When Sc2ZrAg (space group #123) is calculated with DFT-r2SCAN, the width of hyperbolic range is 0.00 eV and the mean interband ε2 from 800 to 2500 nm is 34.
We ran r2SCAN+rVV10 on YSn2Se4 (space group #63) and found that its interband ε2 (0.5 eV) is 18, its interband ε2 (0.75 eV) is 8.4, its interband ε2 (1 eV) is 4.5, its interband ε2 (1.25 eV) is 2.3, its interband ε2 (1.5 eV) is 2.3 and its interband ε2 (2 eV) is 6.7.
We ran PET-OMat-S (machine-learned potential) on TiIrPtCo (space group #47) and found that its volume is 14 Å³ per atom.
When Ta3Sb5O16 (space group #2) is calculated with DFT-r2SCAN, the volume is 14 Å³ per atom.
We ran r2SCAN+rVV10 on CdAt2 (space group #164) and found that its calculated least direct gap is 2.01 eV, its calculated band gap with spin-orbit coupling is 1.01 eV and its calculated least direct gap with spin-orbit coupling is 1.20 eV.
When Cu2MgSbSe4 (space group #121) is calculated with r2SCAN+rVV10, the field gradient Vzz (Cu) is -1.01 ×10²¹ V/m², the field gradient's asymmetry (Cu) is 0.00, the quadrupole coupling size (Cu) is 5.35 MHz, the highest NQR line (Cu) is 2.68 MHz, the field gradient Vzz (Mg) is -0.48 ×10²¹ V/m² and the field gradient's asymmetry (Mg) is 0.00.
We ran DFT-r2SCAN on Ti6NS2 (space group #12) and found that its field gradient Vzz (N) is 1.05 ×10²¹ V/m², its field gradient's asymmetry (N) is 0.94, its quadrupole coupling size (N) is 0.519 MHz, its highest NQR line (N) is 0.511 MHz, its field gradient Vzz (S) is -2.62 ×10²¹ V/m² and its field gradient's asymmetry (S) is 0.12.
When Mg4ZrAg (space group #123) is calculated with DFT-r2SCAN, the width of hyperbolic range is 0.00 eV and the mean interband ε2 from 800 to 2500 nm is 40.